First-principles data

- V₅B₁₂ [C2/m, no. 12]: DFT (r2SCAN) energy above competing phases 33 meV/atom, states at Fermi level 0.39 per eV per atom
- Ti3Sn7O20 [Cmmm]: DFT (r2SCAN) energy above competing phases 22 meV/atom, cohesive energy 5.41 eV/atom